First-principles data

When Sr2Al2O5 [Immm] is calculated with hybrid DFT (HSE06), the formation energy is -2.8 eV/atom.